Calculated properties

r2SCAN meta-GGA predicts that α-BeH2 has a unit-cell volume of 280.4 Å³ and a number of atoms in the cell of 36.

r2SCAN meta-GGA gives CaLa2H4O2 (space group Imm2) a unit-cell volume of 267.1 Å³ and a number of formula units Z of 2.

PET-OMat-S (machine-learned potential) gives Zn4S3Se (space group Cmmm, orthorhombic) a unit-cell volume of 278.1 Å³ and a number of formula units Z of 2.

SevenNet-0 (machine-learned potential) gives FeCo2 (space group C2/m) a unit-cell volume (Z = 4) of 134.1 Å³ and a volume per atom of 11.17 Å³.

DFT (PBE) gives Sr2ZrTiO6 (space group Pmm2) a unit-cell volume of 134.1 Å³ and a number of formula units Z of 1.

r2SCAN meta-GGA gives K15BiO20P4 (space group I-4, tetragonal) a unit-cell volume of 1395 Å³ and a number of atoms in the cell of 80.

r2SCAN+U predicts that VAsO4 (space group Cmmm) has a unit-cell volume of 116.5 Å³, a number of atoms in the cell of 12 and a volume per atom of 9.710 Å³.

EAM (force field) gives Ta2Ni3PdAu2 (space group C222) a unit-cell volume of 236.7 Å³ and a number of atoms in the cell of 16.

rVV10 predicts that La2GeI2 (space group P-3m1, trigonal) has a unit-cell volume (5 atoms) of 190.4 Å³ and a volume per atom of 38.09 Å³.

HSE06 hybrid DFT predicts that AuScBaTe3 (space group P21/m, monoclinic) has a unit-cell volume of 373.5 Å³ and a number of formula units Z of 2.

r2SCAN meta-GGA predicts that Co2NbLi (space group Fm-3m, cubic) has a unit-cell volume of 203.4 Å³ and a number of atoms in the cell of 16.

PET-OMat-S (machine-learned potential) gives GaInN2 (space group P3m1, trigonal) a unit-cell volume of 55.62 Å³ and a number of formula units Z of 1.

r2SCAN meta-GGA predicts that Co12PrB6 (space group R-3m, rhombohedral) has a unit-cell volume (hexagonal axes) of 566.0 Å³ and a number of atoms in the cell of 57.

r2SCAN meta-GGA gives CoU (space group Pmma, orthorhombic) a unit-cell volume of 63.56 Å³ and a number of atoms in the cell of 4.

DFT (PBEsol) predicts that Ni2PAs (space group C2/m) has a unit-cell volume of 208.5 Å³ and a number of atoms in the cell of 16.

r2SCAN meta-GGA gives Ag4MgCa (space group F-43m, cubic) a unit-cell volume of 493.2 Å³, a number of atoms in the cell of 24 and a volume per atom of 20.55 Å³.

r2SCAN meta-GGA predicts that Ti2MoGe2 (space group P4/mbm) has a unit-cell volume (10 atoms) of 155.6 Å³.

r2SCAN meta-GGA gives AgTiO4B (space group P63, hexagonal) a unit-cell volume of 183.1 Å³ and a number of atoms in the cell of 14.

r2SCAN meta-GGA predicts that Co3Ru3NbTa (space group P4mm, tetragonal) has a unit-cell volume of 105.5 Å³ and a number of formula units Z of 1.

HSE06 hybrid DFT gives Al2RhFe (space group P4/mmm, tetragonal) a unit-cell volume of 49.15 Å³ and a number of formula units Z of 1.

r2SCAN+U predicts that NpIn2I4Br2 (space group C2/m, monoclinic) has a unit-cell volume (18 atoms) of 779.4 Å³.

DFT (PBEsol) predicts that MgPt2Al (space group I4/mmm) has a unit-cell volume of 117.2 Å³, a number of formula units Z of 2 and a volume per atom of 14.65 Å³.

r2SCAN meta-GGA gives CaB2C16 (space group C2/m, monoclinic) a unit-cell volume (38 atoms) of 435.5 Å³ and a volume per atom of 11.46 Å³.

GFN1-xTB (tight binding) gives Al5GaP6 (space group P31m) a unit-cell volume of 259.2 Å³ and a number of formula units Z of 1.

AM05 predicts that Pd2SrGeP (space group I4mm, tetragonal) has a unit-cell volume of 182.7 Å³ and a number of formula units Z of 2.

HSE06 hybrid DFT predicts that InBiBa2Se5 (space group Cmc21, orthorhombic) has a unit-cell volume of 1114 Å³ and a number of atoms in the cell of 36.

r2SCAN meta-GGA predicts that ZrMgF6 (space group R-3, rhombohedral) has a unit-cell volume (hexagonal axes) of 361.2 Å³ and a number of formula units Z of 3.

DFT-LDA predicts that Fe3N (space group P6322) has a unit-cell volume (8 atoms) of 75.30 Å³.

r2SCAN meta-GGA predicts that BaAgP7 (space group P21) has a unit-cell volume of 462.8 Å³, a number of formula units Z of 2 and a volume per atom of 25.71 Å³.

r2SCAN+rVV10 predicts that TiSe3O8 (space group Ia-3, cubic) has a unit-cell volume (Z = 8) of 1259 Å³.

PET-OMat-S+D3(BJ) (machine-learned potential) gives ordered AuBr0.5I0.5 (space group P42cm, tetragonal) a unit-cell volume (8 atoms) of 233.2 Å³.

r2SCAN+rVV10 gives C15H18N2O5 (space group P-1, triclinic) a unit-cell volume of 688.0 Å³ and a number of formula units Z of 2.